- Pb3GeSe4 (R3m): r2SCAN + spin-orbit coupling valence spin splitting 39 meV, valence spin splitting coefficient α 0.30 eV Å, conduction spin splitting 130 meV, conduction spin splitting coefficient α 0.38 eV Å
- C4H14F6N8S2Si (P-1): r2SCAN + spin-orbit coupling valence spin splitting 0.00 meV, valence spin splitting coefficient α 0.00 eV Å, conduction spin splitting 0.00 meV, conduction spin splitting coefficient α 0.00 eV Å
- hafnium oxysulfate (C2/c): r2SCAN + spin-orbit coupling valence spin splitting 0.00 meV, valence spin splitting coefficient α 0.00 eV Å, conduction spin splitting 0.00 meV, conduction spin splitting coefficient α 0.00 eV Å
- Na2Sb(SO4)F3 (Cmce): r2SCAN + spin-orbit coupling valence spin splitting 0.00 meV, valence spin splitting coefficient α 0.00 eV Å, conduction spin splitting 0.00 meV, conduction spin splitting coefficient α 0.00 eV Å
- Sr3Pt2O6 (C2/c): r2SCAN + spin-orbit coupling valence spin splitting 0.00 meV, valence spin splitting coefficient α 0.00 eV Å, conduction spin splitting 0.00 meV, conduction spin splitting coefficient α 0.00 eV Å
- C14H12Ag2N2O4 (C2/c): r2SCAN + spin-orbit coupling valence spin splitting 0.00 meV, valence spin splitting coefficient α 0.00 eV Å, conduction spin splitting 0.00 meV, conduction spin splitting coefficient α 0.00 eV Å
- strontium nitride fluoride (R3m): r2SCAN + spin-orbit coupling valence spin splitting 0.00 meV, conduction spin splitting 0.00 meV
- CsPb2GaF8 (P-1): r2SCAN + spin-orbit coupling valence spin splitting 0.00 meV, valence spin splitting coefficient α 0.00 eV Å, conduction spin splitting 0.00 meV, conduction spin splitting coefficient α 0.00 eV Å
- NaLi2TlF6 (R3): r2SCAN + spin-orbit coupling valence spin splitting 17 meV, conduction spin splitting 0.00 meV
- C18H16Cl2N4O2S2 (P-1): r2SCAN + spin-orbit coupling valence spin splitting 0.00 meV, valence spin splitting coefficient α 0.00 eV Å, conduction spin splitting 0.00 meV, conduction spin splitting coefficient α 0.00 eV Å
- SnAs2O4 (P21/c): r2SCAN + spin-orbit coupling valence spin splitting 0.00 meV, valence spin splitting coefficient α 0.00 eV Å, conduction spin splitting 0.00 meV, conduction spin splitting coefficient α 0.00 eV Å
- RbSn3Cl7 (C2/m): r2SCAN + spin-orbit coupling valence spin splitting 0.00 meV, valence spin splitting coefficient α 0.00 eV Å, conduction spin splitting 0.00 meV, conduction spin splitting coefficient α 0.00 eV Å
- Rb2Li3Br5 (C2/m): r2SCAN + spin-orbit coupling valence spin splitting 0.00 meV, valence spin splitting coefficient α 0.00 eV Å, conduction spin splitting 0.00 meV, conduction spin splitting coefficient α 0.00 eV Å
- CaAu2GeSe2S2 (C2): r2SCAN + spin-orbit coupling valence spin splitting 21 meV, valence spin splitting coefficient α 0.20 eV Å, conduction spin splitting 5 meV, conduction spin splitting coefficient α 0.27 eV Å
- NaPbBiS3 (P21/m): r2SCAN + spin-orbit coupling valence spin splitting 0.00 meV, valence spin splitting coefficient α 0.00 eV Å, conduction spin splitting 0.00 meV, conduction spin splitting coefficient α 0.00 eV Å
- RbPa(BO3)2 (C2/c): r2SCAN + spin-orbit coupling valence spin splitting 0.00 meV, valence spin splitting coefficient α 0.00 eV Å, conduction spin splitting 0.00 meV, conduction spin splitting coefficient α 0.00 eV Å
- PoSeS (P21/m): r2SCAN + spin-orbit coupling valence spin splitting 0.00 meV, valence spin splitting coefficient α 0.00 eV Å, conduction spin splitting 0.00 meV, conduction spin splitting coefficient α 0.00 eV Å
- chalcopyrite copper aluminum disulfide (I-42d): r2SCAN + spin-orbit coupling valence spin splitting 0.00 meV, conduction spin splitting 0.00 meV
- NaNb6O15F (Amm2): r2SCAN + spin-orbit coupling valence spin splitting 0.00 meV, conduction spin splitting 0.00 meV
- K2GeSe3 (P-1): r2SCAN + spin-orbit coupling valence spin splitting 0.00 meV, valence spin splitting coefficient α 0.00 eV Å, conduction spin splitting 0.00 meV, conduction spin splitting coefficient α 0.00 eV Å
- C10H6Ag2N10O6 (C2/c): r2SCAN + spin-orbit coupling valence spin splitting 0.00 meV, valence spin splitting coefficient α 0.00 eV Å, conduction spin splitting 0.00 meV, conduction spin splitting coefficient α 0.00 eV Å
- Cs2KCdF5 (Immm): r2SCAN + spin-orbit coupling valence spin splitting 0.00 meV, valence spin splitting coefficient α 0.00 eV Å, conduction spin splitting 0.00 meV, conduction spin splitting coefficient α 0.00 eV Å
- RbNbO(SO4)2 (Pnma): r2SCAN + spin-orbit coupling valence spin splitting 0.00 meV, valence spin splitting coefficient α 0.00 eV Å, conduction spin splitting 0.00 meV, conduction spin splitting coefficient α 0.00 eV Å
- C18H15N5O (P-1): r2SCAN + spin-orbit coupling valence spin splitting 0.00 meV, valence spin splitting coefficient α 0.00 eV Å, conduction spin splitting 0.00 meV, conduction spin splitting coefficient α 0.00 eV Å
- AcGaS3 (C2/m): r2SCAN + spin-orbit coupling valence spin splitting 0.00 meV, valence spin splitting coefficient α 0.00 eV Å, conduction spin splitting 0.00 meV, conduction spin splitting coefficient α 0.00 eV Å
- warwickite MgGaO(BO3): r2SCAN + spin-orbit coupling valence spin splitting 0.00 meV, valence spin splitting coefficient α 0.00 eV Å, conduction spin splitting 0.00 meV, conduction spin splitting coefficient α 0.00 eV Å
- magnesium antimonide (Fdd2): r2SCAN + spin-orbit coupling valence spin splitting 12 meV, conduction spin splitting 0.00 meV
- Na2Ge3P3 (C2/m): r2SCAN + spin-orbit coupling valence spin splitting 0.00 meV, valence spin splitting coefficient α 0.00 eV Å, conduction spin splitting 0.00 meV, conduction spin splitting coefficient α 0.00 eV Å
- AgIn(HPO4)2 (P21/c): r2SCAN + spin-orbit coupling valence spin splitting 0.00 meV, valence spin splitting coefficient α 0.00 eV Å, conduction spin splitting 0.00 meV, conduction spin splitting coefficient α 0.00 eV Å
- C16H14IN5 (P21): r2SCAN + spin-orbit coupling valence spin splitting 0.00 meV, conduction spin splitting 5 meV
- Y2OTe2 (Ibam): r2SCAN + spin-orbit coupling valence spin splitting 0.00 meV, valence spin splitting coefficient α 0.00 eV Å, conduction spin splitting 0.00 meV, conduction spin splitting coefficient α 0.00 eV Å
- SrHfN2 (P4/nmm): r2SCAN + spin-orbit coupling valence spin splitting 0.00 meV, valence spin splitting coefficient α 0.00 eV Å, conduction spin splitting 0.00 meV, conduction spin splitting coefficient α 0.00 eV Å